Compound & Space group & Case & Functional & Third- to second-order force ratio F$_3$/F$_2$ in percent at classical thermal displacements & Percentage share of four-phonon interactions in the scattering of heat-conducting phonons & Tunnelling contribution as a percentage of thermal conductivity \\
\hline
BiAl2SbO8 & Cmmm & at 300 K & DFT-r2SCAN & 12 & 3 & 1 \\